formula; space group; functional; result
IrPt2B2 (iridium platinum boride); C2/m; r2SCAN; formation energy from the elements -0.2 eV/atom
Cs2OsBr2F4; Fmmm; r²SCAN+rVV10; "Br NQCC (absolute value) 272 MHz; highest zero-field quadrupole resonance frequency of the Br nuclei 137 MHz"